{"formula": "C20H20N4O6S2", "sg": "P-1", "xc": "r2SCAN+rVV10", "electron mass (at 22° from the normal to the bc plane) [m_e]": 3.1, "electron mass (at 13° from [1−1−1]) [m_e]": 7.3, "electron mass (at 17° from [01−1]) [m_e]": 12}
{"formula": "Cs3Np3ZrS8", "sg": "R-3m", "xc": "r2SCAN+rVV10", "electron mass (in the ab plane) [m_e]": 0.30, "electron mass (along c) [m_e]": 0.99}
{"formula": "C8H8Cl3N3O4S2", "sg": "P-1", "xc": "r2SCAN+rVV10", "electron mass (at 7° from [101]) [m_e]": 6.0, "electron mass (at 7° from the normal to the ac plane) [m_e]": 36}
{"formula": "C7H5AgN2", "sg": "P21/c", "xc": "r2SCAN+rVV10", "electron mass (along a) [m_e]": 2.6, "electron mass (along b) [m_e]": 3.3, "electron mass (normal to the ab plane) [m_e]": 18}